Simulation summary

Task: estimate the r2SCAN result for LaZnSi2 in I41/amd.
Answer: width of the hyperbolic frequency range 0.00 eV and mean imaginary dielectric constant ε₂ due to interband transitions at wavelengths of 800 to 2500 nm 47

Q: What does r2SCAN give for La2MgGa in Cmcm?
A: The width of the hyperbolic frequency range is 0.00 eV and the mean imaginary dielectric constant ε₂ due to interband transitions at wavelengths of 800 to 2500 nm is 41.

Q: What does r2SCAN give for Ba2MgPd3As4 in P-4m2?
A: The width of the hyperbolic frequency range is 0.00 eV and the mean imaginary dielectric constant ε₂ due to interband transitions at wavelengths of 800 to 2500 nm is 26.

Q: What does r2SCAN give for CaPtCuSi2 in I-4m2?
A: The width of the hyperbolic frequency range is 0.00 eV and the mean imaginary dielectric constant ε₂ due to interband transitions at wavelengths of 800 to 2500 nm is 27.

Q: What does r2SCAN give for Y6Au5Sn in Cmmm?
A: The width of the hyperbolic frequency range is 0.00 eV and the mean imaginary dielectric constant ε₂ due to interband transitions at wavelengths of 800 to 2500 nm is 32.

Task: estimate the r2SCAN result for YRhAl3 in Pnma.
Answer: width of the hyperbolic frequency range 0.00 eV and mean imaginary dielectric constant ε₂ due to interband transitions at wavelengths of 800 to 2500 nm 39

Task: estimate the r2SCAN result for SrYGa3 in Cmcm.
Answer: width of the hyperbolic frequency range 0.00 eV and mean imaginary dielectric constant ε₂ due to interband transitions at wavelengths of 800 to 2500 nm 24

Q: What does r2SCAN give for CaPt2GaGe in P4/nmm?
A: The width of the hyperbolic frequency range is 0.00 eV and the mean imaginary dielectric constant ε₂ due to interband transitions at wavelengths of 800 to 2500 nm is 37.

Q: What does r2SCAN give for Ba2SrAl2Sn2 in Immm?
A: The width of the hyperbolic frequency range is 0.21 eV and the mean imaginary dielectric constant ε₂ due to interband transitions at wavelengths of 800 to 2500 nm is 9.9.

Task: estimate the r2SCAN result for BaPtGa3 in I4mm.
Answer: width of the hyperbolic frequency range 0.00 eV and mean imaginary dielectric constant ε₂ due to interband transitions at wavelengths of 800 to 2500 nm 37

Q: What does r2SCAN give for Pu2TcIn in P4/mmm?
A: The width of the hyperbolic frequency range is 0.00 eV and the mean imaginary dielectric constant ε₂ due to interband transitions at wavelengths of 800 to 2500 nm is 59.

Task: estimate the r2SCAN result for MgCoGa5 in P4/mmm.
Answer: width of the hyperbolic frequency range 0.00 eV and mean imaginary dielectric constant ε₂ due to interband transitions at wavelengths of 800 to 2500 nm 46

Task: estimate the r2SCAN result for ScMg2Pd2Zn in Pmc21.
Answer: width of the hyperbolic frequency range 0.00 eV and mean imaginary dielectric constant ε₂ due to interband transitions at wavelengths of 800 to 2500 nm 45

Q: What does r2SCAN give for Sr2MgSn6 in P-3m1?
A: The width of the hyperbolic frequency range is 0.00 eV and the mean imaginary dielectric constant ε₂ due to interband transitions at wavelengths of 800 to 2500 nm is 36.

Q: What does r2SCAN give for BaAuIn4 in Cmcm?
A: The width of the hyperbolic frequency range is 0.00 eV and the mean imaginary dielectric constant ε₂ due to interband transitions at wavelengths of 800 to 2500 nm is 56.

Task: estimate the r2SCAN result for Sr3Ag2Al4 in C2/m.
Answer: width of the hyperbolic frequency range 0.00 eV and mean imaginary dielectric constant ε₂ due to interband transitions at wavelengths of 800 to 2500 nm 34

Q: What does r2SCAN give for Ba2PdAu3Al4 in P-4m2?
A: The width of the hyperbolic frequency range is 0.00 eV and the mean imaginary dielectric constant ε₂ due to interband transitions at wavelengths of 800 to 2500 nm is 43.

Q: What does r2SCAN give for Sr2Pd3AgGe4 in P-4m2?
A: The width of the hyperbolic frequency range is 0.00 eV and the mean imaginary dielectric constant ε₂ due to interband transitions at wavelengths of 800 to 2500 nm is 36.

Q: What does r2SCAN give for RhPd2Bi4 in C2/m?
A: The width of the hyperbolic frequency range is 0.00 eV and the mean imaginary dielectric constant ε₂ due to interband transitions at wavelengths of 800 to 2500 nm is 56.

Q: What does r2SCAN give for SrAg2Ga2 in I4/mmm?
A: The width of the hyperbolic frequency range is 0.00 eV and the mean imaginary dielectric constant ε₂ due to interband transitions at wavelengths of 800 to 2500 nm is 33.

Q: What does r2SCAN give for CaIn2Ga in P4/mmm?
A: The width of the hyperbolic frequency range is 0.00 eV and the mean imaginary dielectric constant ε₂ due to interband transitions at wavelengths of 800 to 2500 nm is 48.

Task: estimate the r2SCAN result for Sc4RhPd2 in R-3m.
Answer: width of the hyperbolic frequency range 0.00 eV and mean imaginary dielectric constant ε₂ due to interband transitions at wavelengths of 800 to 2500 nm 38

Task: estimate the r2SCAN result for Pt2SnBi in Pmmn.
Answer: width of the hyperbolic frequency range 0.00 eV and mean imaginary dielectric constant ε₂ due to interband transitions at wavelengths of 800 to 2500 nm 50

Q: What does r2SCAN give for NdPtSi in I41md?
A: The width of the hyperbolic frequency range is 0.00 eV and the mean imaginary dielectric constant ε₂ due to interband transitions at wavelengths of 800 to 2500 nm is 37.

Q: What does r2SCAN give for La2ScIn3 in P4/mmm?
A: The width of the hyperbolic frequency range is 0.00 eV and the mean imaginary dielectric constant ε₂ due to interband transitions at wavelengths of 800 to 2500 nm is 40.

Task: estimate the r2SCAN+rVV10 result for BaIn2Bi in P4/mmm.
Answer: width of the hyperbolic frequency range 0.00 eV and mean imaginary dielectric constant ε₂ due to interband transitions at wavelengths of 800 to 2500 nm 49

Q: What does r2SCAN give for Zn2In in P63/mmc?
A: The width of the hyperbolic frequency range is 0.00 eV and the mean imaginary dielectric constant ε₂ due to interband transitions at wavelengths of 800 to 2500 nm is 95.

Task: estimate the r2SCAN result for SrRhZn in Pnma.
Answer: width of the hyperbolic frequency range 0.00 eV and mean imaginary dielectric constant ε₂ due to interband transitions at wavelengths of 800 to 2500 nm 28

Q: What does r2SCAN give for Mg5InGa2 in Imm2?
A: The width of the hyperbolic frequency range is 0.00 eV and the mean imaginary dielectric constant ε₂ due to interband transitions at wavelengths of 800 to 2500 nm is 58.

Task: estimate the r2SCAN result for LaFe2Ni3 in P6/mmm.
Answer: width of the hyperbolic frequency range 0.00 eV and mean imaginary dielectric constant ε₂ due to interband transitions at wavelengths of 800 to 2500 nm 47

Task: estimate the r2SCAN result for Ba2SrIn3 in Cmmm.
Answer: width of the hyperbolic frequency range 0.00 eV and mean imaginary dielectric constant ε₂ due to interband transitions at wavelengths of 800 to 2500 nm 25

Q: What does r2SCAN give for Ni5RuGa6 in Cmmm?
A: The width of the hyperbolic frequency range is 0.00 eV and the mean imaginary dielectric constant ε₂ due to interband transitions at wavelengths of 800 to 2500 nm is 30.